hexagonal Y3CuSnSe7 (space group P63, #173) | r²SCAN | electron density-of-states effective mass 0.97 m_e | Nc at room temperature 2.4e+19 cm⁻³ | gap to the next-higher conduction band 0.43 eV | hole effective mass mh* 1.0 m_e | hole density-of-states effective mass 1.7 m_e | effective valence band density of states (300 K) 5.4e+19 cm⁻³
hexagonal Cu3Cd2Zn (space group P63/mmc, #194) | r2SCAN, at 300 K with vibrations | vibrationally corrected r²SCAN volume at room temperature 14.88 A^3/atom
Cd0.861Pb0.139Se (space group P63mc, #186), configurationally random alloy | HSE06 | theoretical band gap Eg 1.6 eV
Ca2P2Se6 (space group P21/c), electrons | r2SCAN+SOC | Seebeck coefficient (1e+18 cm⁻³ doping, 900 K) -751 μV K⁻¹ | Seebeck coefficient (1e+19 cm⁻³ doping, 900 K) -553 μV K⁻¹ | Seebeck coefficient (1e+20 cm⁻³ doping, 900 K) -355 μV K⁻¹ | Seebeck coefficient (1e+21 cm⁻³ doping, 900 K) -161 μV K⁻¹
Cu3AsTe4 (space group Pmn21), -0.75% biaxial strain in the (001) plane | HSE06 | theoretical band gap Eg 0.0 eV
BaSi7P10 (space group P1), C on P's site, site 1a at 0.35 0.43 0.25 | r2SCAN with HSE06 band edges | number of unpaired electrons in the 0 charge state 1 | number of unpaired electrons in the -1 charge state 0.00
rhombohedral ordered Rb0.5Cs0.5Br (space group R-3m, #166) | G0W0+BSE | Eb^exc of the direct-exciton ground state 1.025 eV | first bright exciton energy EX 5.998 eV | n(589 nm) with excitonic effects 1.641
monoclinic Sr2SnAsP (space group P21/m, #11) | r2SCAN+rVV10 shifted to the HSE06 gap | index of refraction at 41° to the a-axis for a wavelength of 589 nm 3.30 | nb(589 nm) 3.94 | n (λ = 589 nm, E at 24° to c) 4.02
orthorhombic ZnTa2O6, substitutional Mn on the Zn site, defect formation energy minimized over growth conditions | r2SCAN with HSE06 band edges | ΔEf(q = +3) with the Fermi energy at the VBM -5.44 eV | ΔEf(q = +2) with the Fermi energy at the VBM -4.81 eV | ΔEf(q = +1) with the Fermi energy at the VBM -2.63 eV
eriochalcite (CuCl2·2H2O) | r2SCAN+rVV10 | hole effective mass along the b axis 1.9 m_e | mh* (∥ a) 4.1 m_e | hole effective mass along c 5.8 m_e
Ge2TaSe4 (space group P3m1) | r2SCAN+rVV10 | average volume per atom 23 A^3/atom
monoclinic TiV2NbO8 (space group P2/m, #10), at p = 7.5 GPa | HSE06 | theoretical band gap Eg 0.0 eV
triclinic Lu4Zr3O12 (space group P1, #1), temp. 600 K | r²SCAN | cubic anharmonic force as a percentage of the harmonic force at classical thermal displacements 19 | four-phonon percentage of the total scattering rate of heat-carrying phonons 22 | coherence contribution to lattice thermal conductivity in percent 42
orthorhombic ordered ScIn1.5Ga1.5 (space group Pmmm, #47) | r²SCAN | optical dielectric constant (real part, 633 nm) -16 | ε″(633 nm) 34
monoclinic ZnBe2Te3 (space group Cc, #9) | r²SCAN (remark: signs depend on the cell's orientation) | linear electro-optic coefficient r42 0.62 pm/V | linear electro-optic coefficient r13 0.61 pm/V | linear electro-optic coefficient r53 -0.07 pm/V | linear electro-optic coefficient r31 0.06 pm/V
tetragonal La2Au3GaGe4 (space group P-4m2, #115) | r²SCAN | optical dielectric constant (real part, 633 nm) -1.6 | ε″(633 nm) 24
orthorhombic NaSi2O4(OH)·H2O (space group Fdd2, #43) | r²SCAN | B0 48 GPa
monoclinic SrSn2S3 (space group P21/c, #14) | r2SCAN+rVV10 shifted to the HSE06 gap | theoretical onset–gap separation (E_onset − E_gap) 0.26 eV | absorption threshold for vertical transitions at α = 10 μm⁻¹ 2.14 eV | absorption coefficient at 589 nm from direct transitions 8.2 per μm | maximum theoretical PV efficiency for a 0.5-micrometer-thick absorber (direct absorption only) 23.8 %
trigonal ZnIn2GeO6 (space group P-3m1, #164), lattice fixed to that of ZnGa2GeO6 | r2SCAN+D3(BJ) (remark: without LO-TO splitting) | highest-frequency Γ mode without LO–TO splitting 759 cm^-1
Γ-Fe4Zn9 | r²SCAN | E_form 0.0 eV/atom
tetragonal Sr2Cu4SnGe3 (space group P-4m2, #115) | r²SCAN | average Bader charge of Sr 1.38 e | average Bader charge of Cu -0.27 e | average Bader charge of Sn -0.05 e | average Bader charge of Ge -0.54 e
tetragonal Fe2Pt5Zn (space group I4/mmm, #139) | HSE06 | magnetic moment per atom 1.0 μ_B/atom
triclinic Ca2NbVO6 (space group P-1, #2) | HSE06 | highest V on-site moment magnitude within atom-centered spheres 1.48 μ_B
trigonal InSb (space group P3m1, #156), substitutional Ge on the Sb site, 1 out of 18 | GGA-PBEsol (remark: doubtful: it includes the strain energy of another functional's geometry) | ΔE_sub 0.6 eV